At the r2SCAN+rVV10 level, RbK6O2 (space group Ibam) shows a formation energy of -0.76 eV/atom.
According to r²SCAN, BaBeO2 (space group P3121) has a formation energy of -2.76 eV/atom.